Calculated properties

monoclinic LiN₃ (lithium azide) (C2/m, #12), sulfur substitutional on nitrogen (S_N), site multiplicity 4, Wyckoff letter i, coordinates 0.38, 0, 0.26 by r2SCAN with HSE06 band edges (remark: further charges may be stable) → photoluminescence linewidth at 300 K for recombination of a valence-band hole with the defect in charge state -1 0.72 eV